Simulation summary

[rVV10] monoclinic SnGeSeTe (P2₁/m), under uniaxial strain of +1% in the [010] direction: lowest optical phonon at the zone centre (negative if imaginary) = 22.93 cm⁻¹
[DFT (PBEsol)] CsNa2Bi (Pmmn), at 1.5 GPa (remark: doubtful: the result may have an error that comes from the set-up or the analysis): lowest optical phonon at the zone centre (negative if imaginary) = 34.27 cm⁻¹
[SevenNet-0 (machine-learned potential)] cubic perovskite SrFeO3 (Pm-3m), -1.5% biaxial strain in the (110) plane: lowest optical phonon at the zone centre (negative if imaginary) = 113.7 cm⁻¹
[PET-OMat-S (machine-learned potential)] tetragonal TiW₂VSi₈ (P4/mmm): lowest optical phonon at the zone centre (negative if imaginary) = 81.84 cm⁻¹
[MACE-MPA-0 (machine-learned potential)] CoNi5 (P4/mmm), -1.6% uniaxial strain along [110]: lowest optical phonon at the zone centre (negative if imaginary) = 106.6 cm⁻¹
[DFT (PBEsol)] Sn7Se5Te2 (R-3m): lowest optical phonon at the zone centre (negative if imaginary) = 24.92 cm⁻¹
[DFT (r2SCAN)] Ba2AgCuBi2 (P-6m2): lowest optical phonon at the zone centre (negative if imaginary) = 44.69 cm⁻¹
[hybrid DFT (HSE06)] monoclinic Al₃Ga₂O₈ (C2/m): lowest optical phonon at the zone centre (negative if imaginary) = 150.7 cm⁻¹